Simulation summary

compound & space group & functional & ρ × λ (worst axis) [×10⁻¹⁶ Ω m²] & transport spin polarisation [%] \\
\hline
CaY3Zn2 & P4/mmm & r2SCAN & 38.0 & -10 \\